First-principles data

ZrIrCo4 (F-43m), +1.5% uniaxial strain along [001]; PBEsol+DMFT; Sommerfeld constant: 94.68 mJ/(mol K²)
PdPt<sub>2</sub>Si<sub>2</sub> (P4/mbm, #127); PBEsol+DMFT; Sommerfeld constant: 1.580 mJ/(mol K²)
VSn2S3Se3 (R3), +2.4% biaxial strain in the (0001) plane, other dimensions held; PBEsol+DMFT; Sommerfeld constant: 9.576 mJ/(mol K²)
Co5Pt2 (C2/m), (001) surface, 11.4 Å film; PBEsol+DMFT; Sommerfeld constant: 191.52 mJ/(mol K²)
PTi (Fm-3m, #225), lattice parameters set to AlP values; PBEsol+DMFT; Sommerfeld constant: 3.952 mJ/(mol K²)
Pt2Ni5 (I4/mmm); PBEsol+DMFT; Sommerfeld constant: 88.13 mJ/(mol K²)
Mo<sub>2</sub>PtS<sub>8</sub>V (P2/m, #10), lattice parameters set to VMo<sub>2</sub>PtSe<sub>8</sub> values; PBEsol+DMFT; Sommerfeld constant: 39.47 mJ/(mol K²)
AgAu<sub>3</sub>Ti<sub>2</sub> (P4mm, #99); PBEsol+DMFT; Sommerfeld constant: 14.718 mJ/(mol K²)
Ni9AuSi2 (P4/mmm); PBEsol+DMFT; Sommerfeld constant: 54.56 mJ/(mol K²)
C<sub>4</sub>HfTi<sub>2</sub>W (Pmmm, #47); PBEsol+DMFT; Sommerfeld constant: 7.016 mJ/(mol K²)
FeSi<sub>5</sub> (I4/mcm, #140); PBEsol+DMFT; Sommerfeld constant: 4.416 mJ/(mol K²)
AlFeHfPt (F-43m, #216); PBEsol+DMFT; Sommerfeld constant: 33.368 mJ/(mol K²)